Simulation summary

With vdW-DF2, we obtain for iron boride (FeB) (space group Cmcm, no. 63) a magnetic moment per formula unit of 1.42 μB.
Calculations on lanthanum yttrium sulfide (LaYS4) (space group Aea2, no. 41) with r²SCAN+rVV10 yield a total spin moment of 0.00 μB/formula unit.
With r2SCAN, we obtain for MnPd15Se32 (space group P-1) (remark: the magnetic order is undecided) a total spin moment of 4.76 μB per formula unit.
With OFR2, we obtain for Fe5PtPdNi intermetallic (space group Amm2, no. 38) (remark: another spin order may be lower) a magnetic moment of 15.03 μB per formula unit.